Computed values

Formula	Symmetry	Theory	Mean Cu on-site force constant [N/m]	Mean Ge on-site force constant [N/m]	Mean P on-site force constant [N/m]
CuGe2P3	Imm2	DFT-r2SCAN	118	202	194